According to r²SCAN, the (041) surface plane of orthorhombic CaAuH (Cmcm) has a γ_surf of 0.58 J/m^2. According to r²SCAN, rhombohedral BaPd6Ga12 (R-3m) has a minimum Pd–Ga interatomic distance of 2.51 Å and a minimum Ba–Ga interatomic distance of 3.34 Å. At the r²SCAN level, Ba3SrO4 (Pm-3m) shows a bulk elastic modulus of 79 GPa. At the HSE06 level, substitutional Sn next to substitutional Al in c-Si (remark: Al_Si–Sn_Si(0) may not be converged) shows a complex binding energy (energy cost of separating the pair) for (Al_Si–Sn_Si)[0] formed from Al_Si[1-] + Sn_Si[0] + h⁺ of 0.17 eV. At the r²SCAN level, monoclinic NiInTiS3 (P21/m) shows a bulk elastic modulus of 36 GPa. According to PBEsol, the (110) surface of Fe6CoPt2Ni (P4mm) (7.7 Å film) has a D(E) averaged from about 0.2 eV below to about 0.2 eV above EF of 0.965 states/eV per atom, a degree of spin polarisation around EF of -44.31 % and a largest on-site spin moment of 3.140 μ_B. According to r2SCAN+rVV10, the (010) surface of La6SnP4 (Cmcm) (ending in Sn (out of LaSn) over 2 La, La (out of LaSn) and 2 P) has a shift of the outer Sn atoms toward the vacuum, relative to the slab midplane of -0.41 Å. According to r²SCAN, Y3Mg2RuIr2Zn (Amm2) has a rigidity modulus of 40.5 GPa, a Young's modulus of 107 GPa, a Poisson's ratio (μ) of 0.32, a volumetric mass density of 8.06 g/cc, a modulus of hydrostatic compression of 101 GPa and an elastic anisotropy index Aᵁ of 0.70. According to r2SCAN+rVV10, tetragonal La5SbTe4 (I4/mmm) has an average partial charge on lanthanum by Bader partitioning of 1.52 e, an average partial charge on antimony by Bader partitioning of -1.70 e and an average partial charge on tellurium by Bader partitioning of -1.47 e. According to r2SCAN+rVV10, Cd2TeSe (I-42d) (at 300 K) has a phononic part of the thermal conductivity for heat flow along the crystallographic a axis of 3.8 W/(m·K), a b-direction phonon thermal conductivity kph of 3.8 W/(m·K) and a lattice thermal conductivity along the c axis of 3.8 W/(m·K). According to r²SCAN, orthorhombic ZrPd (Pmma) has a Zr 4d partial density of states at the Fermi level per eV per Zr atom of 1.26 and a Pd 4d partial density of states at the Fermi level per eV per Pd atom of 0.27. According to r2SCAN with HSE06 band edges, a vacant Li site in orthorhombic Li2CdSiS4 (Pmn21) (remark: further charges may be stable) has a (1-/0) acceptor level above the valence band of 1.08 eV and a (1-/0) acceptor level below the conduction band of 2.78 eV. According to r2SCAN+SOC, rhombohedral Au3SbS3 (R3c) has a S (undoped, 900 K) of -536 μV K⁻¹. At the r²SCAN level, PdPtAuAl (P4mm) shows a rigidity modulus of 51.6 GPa, a Young's modulus of 141 GPa, a Poisson's ratio (μ) of 0.37, a volumetric mass density of 14.3 g/cc, a modulus of hydrostatic compression of 181 GPa and an elastic anisotropy index Aᵁ of 0.24. According to HSE06, a neutral vacant Lu site in hexagonal KLuO2 (P63/mmc) (32-atom host supercell, chemical potentials taken from the elemental phases) (remark: doubtful: it includes the strain energy of another functional's geometry) has a ΔEf of 13.72 eV. According to r²SCAN, orthorhombic Ag5GaAl2 (Pbam) has a DOS at the Fermi level of 0.27 per eV per atom. At the r²SCAN level, rhombohedral In2S3 (R-3) (remark: doubtful) shows a total (electronic + ionic) dielectric constant of 18.0. In experiments on In2S3 (β, I41/amd), the static permittivity is 13.5 (300 K, n-type). At the r2SCAN+rVV10 with HSE06 band edges level, ZrS3 on TeO2 (remark: this method failed a lab check: barrier for holes) shows a ΔEv (TeO2 relative to ZrS3) of 0.0252 eV. According to r²SCAN, tetragonal HfTaGe (I4/mmm) has an elastic modulus c11 of 217 GPa, an elastic modulus c12 of 175 GPa, an elastic modulus c13 of 97.8 GPa, an elastic modulus c33 of 333 GPa, an elastic modulus c44 of 83.1 GPa and an elastic modulus c66 of 165 GPa. At the CAM-B3LYP level, rhombohedral PbSnSSe (R3m) (at 0.5 gigapascals) (remark: doubtful: it relaxed to a cell whose proportions differ from the given one's by over 8%) shows a calculated min. direct gap of 3.230 eV. According to PBEsol, orthorhombic AlIn3PAsSb2 (Amm2) has a V/N of 29.1 Å³/atom. At the r²SCAN level, hexagonal MgCu (P63/mmc) shows a volumetric mass density of 4.72 g/cc, an energy above the convex hull of competing phases of 27 meV/atom, a cohesive energy of 2.89 eV atom⁻¹ and an electronic DOS g(EF) of 0.31 per eV per atom. According to EAM (force field), orthorhombic CoMo3 (Immm) has a lowest zone-center optical phonon frequency (negative if imaginary) of 134.5 cm^-1. According to r2SCAN+rVV10, tetragonal AgGaSnSe4 (I-4) has a Vzz at the Sn nucleus of -2.11 ×10²¹ V/m², an EFG asymmetry (Sn) of 0.00, a Vzz at the Se nucleus of -25.5 ×10²¹ V/m² and an EFG asymmetry (Se) of 0.88. At the PBEsol level, a neutral vacant C site (next to 6 Nb) in trigonal Nb3CrAl2C2 (P3m1) (32-atom host supercell, chemical potentials taken from the elemental phases) shows a ΔEf of 2.36 eV. At the BEEF-vdW level, Na3ScCl6 (R-3) shows a V/N of 25.7 Å³/atom. According to HSE06, a neutral In antisite on the Ga site in orthorhombic InGaBP3 (Imm2) (simulation box of 30 atoms) has a calculated largest eigenvalue gap in the neighborhood of the Fermi level of 1.063 eV and a calculated energy gap between occupied and unoccupied states of 1.063 eV. According to M11-L, rhombohedral ScHI2 (R3m) (under +3% shear between [1-100] and [0001]) has a calculated band gap of 2.31 eV. At the r2SCAN+U level, tetragonal Ra2UTiO6 (I4/mmm) shows a mn* parallel to the (001) plane of 4.7 m_0 and an electron effective mass along c of 1.5 m_0. According to r²SCAN, trigonal ZrCu2P2 (P-3m1) has an average partial charge on zirconium by Bader partitioning of 1.81 e, an average partial charge on copper by Bader partitioning of 0.28 e and an average partial charge on phosphorus by Bader partitioning of -1.18 e. According to r²SCAN, tetragonal MnRhPd2 (P4/mmm) has a minimum Mn–Rh interatomic distance of 2.73 Å and a nearest-neighbour spacing d(Pd–Pd) of 2.73 Å. At the PET-OMat-S (machine-learned potential) level, orthorhombic Ru3CoAl4 (Cmmm) shows an enthalpy of formation of -0.62 eV atom⁻¹.